Calculated properties

CaIrPdGa2 (space group P4/nmm) by r2SCAN => electrons per atom (filled shells, Ga 4p) 2.2, band centre from the Fermi level (filled shells, Ga 4p) -3.35 eV
LaRuGeO (space group P4/nmm) by r2SCAN+rVV10 => electrons per atom (filled shells, La 5d) 1.4, band centre from the Fermi level (filled shells, La 5d) -3.83 eV, electrons per atom (filled shells, La 4f) 0.2, band centre from the Fermi level (filled shells, La 4f) -3.11 eV, electrons per atom (filled shells, Ru 4d) 7.5, band centre from the Fermi level (filled shells, Ru 4d) -2.04 eV
C₃H₇MnNO₆ (space group Pna2₁) by r2SCAN+U+rVV10 => electrons per atom (filled shells, N 2p) 4.2, band centre from the valence band top (filled shells, N 2p) -8.27 eV, electrons per atom (filled shells, H 1s) 0.6, band centre from the valence band top (filled shells, H 1s) -7.54 eV, electrons per atom (filled shells, Mn 3d) 5.2, band centre from the valence band top (filled shells, Mn 3d) -2.02 eV
Cm2TeS2 (space group P-3m1) by r2SCAN+rVV10 => electrons per atom (filled shells, Cm 6d) 1.9, electrons per atom (filled shells, Cm 5f) 7.1, band centre from the valence band top (filled shells, Cm 5f) -2.80 eV, electrons per atom (filled shells, Te 5s) 1.7, band centre from the valence band top (filled shells, Te 5s) -10.19 eV, electrons per atom (filled shells, Te 5p) 4.6
Ti₂Ir₅ZnB₂ (space group P4/mbm) by r2SCAN => electrons per atom (filled shells, B 2p) 2.7, band centre from the Fermi level (filled shells, B 2p) -5.98 eV
Cd₃BeTe₄ (space group I-42m) by r2SCAN+rVV10 => electrons per atom (filled shells, Cd 4d) 10, band centre from the valence band top (filled shells, Cd 4d) -8.36 eV, electrons per atom (filled shells, Te 5s) 1.8, band centre from the valence band top (filled shells, Te 5s) -10.89 eV, electrons per atom (filled shells, Te 5p) 4.8, band centre from the valence band top (filled shells, Te 5p) -2.17 eV
Ti₂FeRh₂CuAl₂ (space group P-4m2) by r2SCAN => electrons per atom (filled shells, Cu 3d) 9.7, band centre from the Fermi level (filled shells, Cu 3d) -3.69 eV, electrons per atom (filled shells, Al 3p) 2.5, band centre from the Fermi level (filled shells, Al 3p) -3.46 eV
C₁₈H₃₀Br₂N₆O₈ (space group P-1) by r2SCAN+rVV10 => electrons per atom (filled shells, C 2p) 2.5, band centre from the valence band top (filled shells, C 2p) -5.40 eV, electrons per atom (filled shells, H 1s) 0.5, band centre from the valence band top (filled shells, H 1s) -6.20 eV, electrons per atom (filled shells, O 2p) 4.9, band centre from the valence band top (filled shells, O 2p) -3.45 eV
C5H9N3S (space group P-1) by r2SCAN+rVV10 => electrons per atom (filled shells, C 2p) 2.7, band centre from the valence band top (filled shells, C 2p) -5.26 eV, electrons per atom (filled shells, H 1s) 0.6, band centre from the valence band top (filled shells, H 1s) -6.30 eV, electrons per atom (filled shells, N 2p) 3.6, band centre from the valence band top (filled shells, N 2p) -5.73 eV
Cs₂HfMo₃O₁₂ (space group C2/c) by r2SCAN => electrons per atom (filled shells, O 2p) 4.8, band centre from the valence band top (filled shells, O 2p) -1.72 eV
AgPd4O8 (space group R-3m) by r2SCAN => electrons per atom (filled shells, Ag 4d) 9.8, band centre from the Fermi level (filled shells, Ag 4d) -2.78 eV, electrons per atom (filled shells, Pd 4d) 8.0, band centre from the Fermi level (filled shells, Pd 4d) -4.78 eV, electrons per atom (filled shells, O 2p) 4.8, band centre from the Fermi level (filled shells, O 2p) -4.82 eV
CaCd₃Br₈ (space group R-3m) by r2SCAN+rVV10 => electrons per atom (filled shells, Cd 4d) 10, band centre from the valence band top (filled shells, Cd 4d) -6.93 eV, electrons per atom (filled shells, Br 4p) 5.6, band centre from the valence band top (filled shells, Br 4p) -1.29 eV